* LaIn2 (Imma, No. 74): DFT (r2SCAN) bandwidth of the spin-wave dispersion 309 meV
* Fr2NaAmF6 (Fm-3m): DFT (r2SCAN) electron density-of-states effective mass 11 m_0, NC (300 K) 9e+20 per cm³, energy separation to the next conduction band of the same spin 2.26 eV, energy of the opposite-spin conduction band minimum above the CBM 2.48 eV, density-of-states mass md* for holes 34 m_0, effective density of states in the valence band at 300 K 5e+21 per cm³